formula & space group & method & valence-band separation E$_{v1}$ − E$_{v2}$ within the VBM spin channel [eV] \\
\hline
Na$_{4}$Cr$_{3}$VO$_{8}$ & R-3m, #166 & r2SCAN+U & 0.04 \\
BiMnGaO$_{5}$ & Pbam, #55 & r2SCAN+U & 0.15 \\